Computed values

| formula | space group | method | result |
|---|---|---|---|
| Ce2CdO2Se2 | P42/nmc | DFT (r2SCAN) | distance to the next valence band of its spin 0.00 eV |
| C22H32MnN12O10 | P-1, #2 | r2SCAN+rVV10 | distance to the next valence band of its spin 0.17 eV; distance to the valence top of the other spin 1.64 eV |
| CaMnF5 | C2/c, #15 | r2SCAN+U | distance to the next valence band of its spin 0.00 eV |
| Li2CoMn(PO4)2 | P21/m | r2SCAN+U | distance to the next valence band of its spin 0.05 eV |
| SrGdAgSe2S | Cmcm, #63 | r2SCAN+rVV10 | distance to the next valence band of its spin 0.00 eV |
| lithium manganese hydroxysulfate | P21/c, #14 | r2SCAN+U | distance to the next valence band of its spin 0.13 eV |
| ZnCoCr4O8 | F-43m, #216 | r2SCAN+U | distance to the next valence band of its spin 0.05 eV |
| K2Cr2GeS6 | C2/m, #12 | DFT (r2SCAN) | distance to the next valence band of its spin 0.00 eV |
| BiZnFeO5 | P21/c, #14 | r2SCAN+U | distance to the next valence band of its spin 0.18 eV |
| Bi3WO7 | C2, #5 | r2SCAN+U | distance to the next valence band of its spin 0.11 eV |
| C12H10CuN6S2 | C2/c | r2SCAN+rVV10 | distance to the next valence band of its spin 0.14 eV |
| Rb2KVF6 | C2/m, #12 | r2SCAN+U | distance to the next valence band of its spin 0.00 eV |